Calculated properties

Q: What does r2SCAN+rVV10 give for TiSe2 (P-3c1)?
A: The E_f is -1.30 eV per atom.

Q: What does r2SCAN give for an isolated Ag impurity in hexagonal MoP (P-6m2, No. 187) (remark: it replaces Mo)?
A: The solution enthalpy at the solid solubility limit is 2.25 eV, the solute relaxation volume is 6.4 Å³ per solute atom and the E_bind of the solute with its most strongly bound neighboring vacancy is 0.44 eV.

Q: What does PBEsol give for CdSn4Te (P-3m1)?
A: The V/N is 34.9 Å³/atom.

Task: estimate the r2SCAN result for trigonal HfZrInC (P-3m1, No. 164).
Answer: real part of the relative permittivity at 633 nm 4.7 and imaginary relative permittivity (2nk) at 633 nm 17

Task: estimate the r2SCAN result for tetragonal Ti5Mn4Ir (P4/mmm, No. 123).
Answer: calculated band-gap energy (incl. SOC) 0.00 eV

Q: What does r2SCAN+rVV10 with HSE06 band edges give for I4/mcm SrS2(100) on P21/c TaON(111)?
A: The valence band offset ΔEv (positive if lower in TaON) is 1.87 eV and the conduction band offset ΔEc (positive if lower in TaON) is 1.17 eV.

Task: estimate the r2SCAN result for Sr2Pt4Zn3Sn (P-4m2).
Answer: second-order elastic constant C11 132 GPa, second-order elastic constant C12 65.0 GPa, second-order elastic constant C13 91.5 GPa, second-order elastic constant C33 149 GPa, second-order elastic constant C44 32.3 GPa and second-order elastic constant C66 22.5 GPa

Task: estimate the r2SCAN + spin-orbit coupling result for holes in the valence band of tetragonal BaSrCu2S2F2 (P4mm, No. 99).
Answer: thermoelectric power at 600 K and a carrier density of 1e+18 cm⁻³ 715 μV K⁻¹, thermoelectric power at 600 K and a carrier density of 1e+19 cm⁻³ 516 μV K⁻¹, thermoelectric power at 600 K and a carrier density of 1e+20 cm⁻³ 318 μV K⁻¹ and thermoelectric power at 600 K and a carrier density of 1e+21 cm⁻³ 124 μV K⁻¹